Calculated properties

r2SCAN+D3(BJ) gives LiBi4Ta3O14 (space group C2/c) a volume of the unit cell (Z = 4) of 1180 Å³. DFT (PBE) gives monoclinic GaInSb₃Y (space group C2/m) a unit-cell volume of 663.2 Å³ and a number of formula units Z of 4. optB88-vdW gives trigonal VS₂ (vanadium disulfide) (space group P3̄m1) a unit-cell volume (3 atoms) of 51.87 Å³. DFT (PBEsol) predicts that cubic GeMg₈Sn₃ (space group Pm3̄m) has a cell volume of 293.6 Å³ and a number of atoms in the cell of 12. rev-vdW-DF2 predicts that trigonal PtS₂Se₂Zr (space group P3̄m1) has a conventional cell volume (6 atoms) of 130.7 Å³. r2SCAN meta-GGA gives orthorhombic CaGe₂O₅ (space group Pbam) a volume of the unit cell (32 atoms) of 347.2 Å³. r2SCAN meta-GGA predicts that tetragonal NaLaTi₂O₆ (sodium lanthanum titanate) (space group P4mm) has a unit cell volume (10 atoms) of 117.4 Å³ and a volume per atom of 11.74 Å³. r2SCAN meta-GGA gives A15 V3Si (space group Pm-3n) a volume of the unit cell of 102.7 Å³ and a number of formula units Z of 2.